First-principles data

We ran r2SCAN+rVV10 on rhombohedral GeI₂La₂ (R3̄m, rhombohedral) and found that its isochoric specific heat at 298 K is 0.202 J/(g K).

When hexagonal Ba₁₂Cl₅F₁₉ (P6̄2m, hexagonal) is calculated with r²SCAN, the isochoric specific heat at 298 K is 0.385 J/(g K).